DFT results

CuAs3 in Pmmn / r²SCAN / cell volume V (Z = 2) 172.9 Å³
La4SbSe3 in No. 139 / r2SCAN+rVV10 / unit cell volume (16 atoms) 477.9 Å³